Computed values

When Se on P's site in Sr3P14 [P21/c] (site 4e at 0.43 0.55 0.82, in the growth that favours it most) is calculated with r2SCAN with HSE06 band edges (remark: further charges may be stable), the ΔH<sub>f</sub> (E<sub>F</sub> = E<sub>VBM</sub> + E<sub>g</sub>/2) is 1.87 eV.
When the Mg-Ag-Zn compound Mg<sub>3</sub>Ag<sub>2</sub>Zn [Cmmm] is calculated with r2SCAN, the volume-specific absorption cross-section σ<sub>abs</sub>/V of a small sphere in H₂O (400–700 nm) is 8.2 μm²/μm³ and the volume-specific absorption cross-section σ<sub>abs</sub>/V of a small sphere in H₂O (700–1350 nm) is 2.6 μm²/μm³.
When ScPSe<sub>2</sub>S<sub>2</sub> [P-1] is calculated with r2SCAN+rVV10, the root-mean-square displacement of scandium atoms along a at 298 K is 0.099 Å, the √⟨u_b²⟩ of Sc at 298 K is 0.108 Å, the Sc c-axis RMS displacement at 298 K is 0.135 Å, the root-mean-square displacement of phosphorus atoms along a at 298 K is 0.097 Å, the √⟨u_b²⟩ of P at 298 K is 0.102 Å and the P c-axis RMS displacement at 298 K is 0.130 Å.
We ran PBEsol on WMoSi<sub>2</sub>C<sub>4</sub> [P3m1] (+2% uniaxial strain along [0001], other dimensions held) (remark: without LO-TO splitting) and found that its highest-frequency Γ mode without LO–TO splitting is 777 cm-1.
We ran r2SCAN on the Sc-Hf-Pt compound Sc<sub>5</sub>HfPt<sub>6</sub> [Immm] and found that its CIELAB lightness is 76, its CIELAB red-green coordinate a* is -4, its yellowness (b*) is 45 and its C* is 45.
We ran r2SCAN's bands fitted to HSE06's (with spin-orbit coupling) on 1T-tin disulfide and found that its SOC-included HSE06 gap of the input bands is 2.19 eV.
We ran r2SCAN on the magnesium copper phosphide MgCu<sub>2</sub>P<sub>2</sub> [P-3m1] and found that its DOS(E<sub>F</sub>) is 0.46 per eV per atom.
When the scandium copper arsenide ScCu<sub>2</sub>As<sub>2</sub> [P-3m1] is calculated with r2SCAN, the reflectance at 450 nm is 40 %, the reflectance at 550 nm is 33 %, the reflectance at 633 nm is 38 % and the reflectance at 650 nm is 38 %.
When the Mo-Co-Al compound Mo<sub>3</sub>Co<sub>3</sub>Al<sub>2</sub> [R32] (at 12 GPa) is calculated with SG4, the DOS within ~0.2 eV of E<sub>F</sub> is 0.823 states/eV per atom.
When the cadmium zinc sulfide CdZn<sub>4</sub>S<sub>5</sub> [R3m] is calculated with HISS, the min. optical phonon freq. at Γ (imag. as negative) is 41.11 cm-1.
When Sc4C2SbTe [P-6m2] is calculated with r2SCAN, the product of resistivity and electron mean free path along the least favourable axis is 636 ×10⁻¹⁶ Ω m².
We ran r2SCAN+SOC on electrons in KPO3NH3 [P21/c] and found that its 600 K Seebeck coefficient when doped to 1e+18 carriers per cubic centimeter is -509 μV K⁻¹, its 600 K Seebeck coefficient when doped to 1e+19 carriers per cubic centimeter is -313 μV K⁻¹ and its 600 K Seebeck coefficient when doped to 1e+20 carriers per cubic centimeter is -136 μV K⁻¹.
When a Sb-on-Si substitution paired with a Sb-on-Si substitution in zinc-blende SiGe (an ordered alloy) is calculated with r2SCAN, the complex binding energy for (Sb<sub>Si</sub>-Sb<sub>Si</sub>)<sup>••</sup> from Sb<sub>Si</sub><sup>•</sup> + Sb<sub>Si</sub><sup>•</sup> (isolated defects minus complex) is -0.31 eV.
As measured, Li2ZnGeS4 (Pc) has a band gap of 3.49 eV (β, monoclinic). When Li2ZnGeS4 [Pc] is calculated with r2SCAN, the calculated energy gap is 3.2 eV.
We ran r2SCAN+rVV10 on C11H10N2O2S2 [P-1] and found that its rate of change of the band gap with pressure is -204 meV/GPa, its calculated bandgap volume deformation potential α<sub>V</sub> is 2.65 eV, its calculated rate of change of the minimum vertical gap with the natural logarithm of volume is 1.74 eV and its hydrostatic bulk modulus is 13.0 GPa.
When tetragonal MgF<sub>2</sub>(110) covered by monoclinic TaS<sub>3</sub>(10-1) is calculated with r2SCAN+rVV10, the d<sub>min</sub> (film–substrate) is 2.79 Å and the interface dipole Δ is 0.12 eV.